At the r2SCAN meta-GGA level, AuPt₂Y₂ (#127) shows a field gradient Vzz (Y) of 6.01 ×10²¹ V/m² and a field gradient's asymmetry (Y) of 0.36.
At the r2SCAN meta-GGA level, SnSc₄C₂Se (#187) shows a states at Fermi level with spin-orbit coupling of 0.20 per eV per atom.